Calculated properties

According to LDA, a (010) slab of FePt₃Ni₄ (space group #71) (5.6 Å thin film) has a density of electronic states g(E) within roughly 0.2 eV on either side of the Fermi level of 1.583 states/eV per atom and a maximum local spin moment of 3.274 Bohr magnetons.